Computed values

Calculations on tetragonal Ta₅ZnB₂ (I4/mcm) with DFT (PBE) yield a magnetic moment of 0.0 Bohr magnetons per atom.
Calculations on quartz (SiO₂) (P3₁21) (+2% (0001) biaxial strain) with HSE06@PBE yield a calculated band gap of 7.6 eV. Experiment gives unstrained SiO2 (quartz, P3121) a band gap of 9.0 eV (approximate).
Calculations on trigonal CdAs₂O₆ (P3̄1m) (+1.5% (0001) biaxial strain) with DFT (PBEsol) yield an ε(0) of 12.
Calculations on trigonal ZrSn₂SeS₅ (P3m1) with r²SCAN+rVV10 (remark: or more) yield an effective hole mass mh* along the direction of largest mass of 50 mₑ.
Calculations on orthorhombic Al₃SbSe₄ (Pnma) with r²SCAN+rVV10 yield a density of 4.17 g/cm³, a ΔE vs. competing phases of 27 meV atom⁻¹ and an E_coh of 3.93 eV/atom.
With vdW-DF, we obtain for NaYF4 (R-3m) a calculated minimum direct band gap of 6.818 eV.
Calculations on rhombohedral Au₃In₃P₄ (R3m) with r²SCAN+rVV10 yield a density of 7.75 g/cm³, a ΔE vs. competing phases of 257 meV atom⁻¹ and an E_coh of 3.34 eV/atom.
With r²SCAN+rVV10, we obtain for rhombohedral ZnIn₂S₄ a density of 4.47 g/cm³ and an E_coh of 3.50 eV/atom. Measurements on ZnIn2S4 (R3m) find a density of 4.38 g/cm³ ((III)a layered polytype).
Calculations on a nanosheet of MoTe₂ (bilayer, parallel stacking, Te above a hollow site) with rev-vdW-DF2 yield a calculated minimum direct band gap of 1.057 eV.
Calculations on alpha-CdSO₄ (under uniaxial strain of -4.5% in the [001] direction) with PBE0@PBE yield a calculated band gap of 5.7 eV.
Calculations on tetragonal CsCaBi (P4/nmm) (temperature: 300, doping: 20) with r²SCAN with spin-orbit coupling yield an electron conductivity effective mass m*c (n = 10²⁰ cm⁻³, T = 300 K) of 0.27 mₑ, an n-type PF_max (300 K, τ = 10 fs) of 1.7 μW/(cm K²), a maximum n-type power factor along the best axis at room temperature (τ = 10 fs) of 1.8 μW/(cm K²), a conductivity effective mass at a hole concentration of 10²⁰ cm⁻³ and 300 K of 2.63 mₑ, a (S²σ)_max for hole doping (CRTA, τ = 10 fs, T = 300 K) of 9.2 μW/(cm K²) and a maximum p-type power factor along the best axis at room temperature (τ = 10 fs) of 10.8 μW/(cm K²).
Calculations on B3As2Sb (I-4m2) with DFT-LDA yield a bulk modulus of 129 GPa.
Calculations on rhombohedral LuInO₃ (R3̄) with HSE06 hybrid DFT yield a calculated lowest direct bandgap of 4.63 eV.
Calculations on M-type GdTaO₄ (C2/c) with r2SCAN meta-GGA yield a density of 8.81 g/cm³, a ΔE vs. competing phases of -58 meV atom⁻¹ and an E_coh of 7.40 eV/atom.
With r2SCAN meta-GGA, we obtain for Li8Sb2O9 (P-1) a calculated band gap of 3.2 eV.
Calculations on hexagonal ZrInH (P6̄m2) with r2SCAN meta-GGA yield a density of 6.99 g/cm³, a ΔE vs. competing phases of 16 meV atom⁻¹, an E_coh of 3.97 eV/atom and a total density of states (TDOS) at EF of 0.31 per eV per atom.
Calculations on tetragonal Li₂GaBO₄ (I4̄) with HSE06 hybrid DFT yield a calculated lowest direct bandgap of 6.75 eV.
Calculations on a sheet of TaS2 (two layers, turned 180°, S over a hollow) with PBE+D3(BJ) yield a density of states within about 0.2 eV of the Fermi energy of 0.737 states/eV per atom and a binding energy per unit area between the two layers of 0.543 J m-2.
Calculations on cubic LiRh₂Zn (Fm3̄m) with r2SCAN meta-GGA (remark: the magnetic order is undecided) yield a maximum local moment m_max of 0.17 μB, a net magnetization of 0.08 T, an absolute DOS spin polarization at EF of 39 % and an E(lowest non-FM order) − E(FM) of 2 meV per magnetic atom.
Calculations on Sr4H4Br3Cl (I4mm) with PET-OMAD-S (machine-learned potential) yield a mean atomic volume of 20 Å^3/atom.
With r2SCAN meta-GGA, we obtain for hexagonal Au₂CuIn (P6̄m2) (remark: doubtful) a ⟨vF⟩ of 9.545 10⁵ m/s.
Calculations on orthorhombic K₂ZnO₂ (Ibam) with r²SCAN+rVV10, averaged at 300 K yield an average hole effective mass of 5.26 mₑ.
Calculations on MgIr4 (I4/m) with DFT (PBEsol) yield a ΔEf of -0.1 eV/atom.
Calculations on CaZrGeO5 (P-1) with r2SCAN meta-GGA yield a DOS effective mass of electrons mde of 0.57 mₑ, a smallest principal value of the conduction-band effective mass tensor of 0.48 mₑ, a m*e along the heaviest axis of 0.79 mₑ, a CB to CB+1 separation ΔE at the CBM k-point of 0.72 eV, a DOS effective mass md* for holes of 11.31 mₑ and a hole effective mass in the lightest direction of 0.68 mₑ.